First-principles data

Within r2SCAN meta-GGA, LaAg8Sn3 in P3m1 is found to have an ε′(633 nm) of -19 and an imaginary part of the dielectric constant at a wavelength of 633 nm of 23.